DFT results

## monoclinic Fe$_2$Ni$_5$Pt$_2$ (C2/m, #12)
r²SCAN results
resistivity times mean free path along worst axis: 15.1 ×10⁻¹⁶ Ω m²
spin polarisation of current: 61 %